Compound	Symmetry	Case	Method	Result
Zn2SeS	P-4m2	-	full matrix elements in PBEsol, on HSE06's bands	μe from full e–ph matrix elements 520 cm²/(V s); hole mobility μh (full matrix elements) 62 cm²/(V s)
In3GaO6	R3	carriers: electrons	full matrix elements in PBEsol, on HSE06's bands	μe from full e–ph matrix elements 450 cm²/(V s)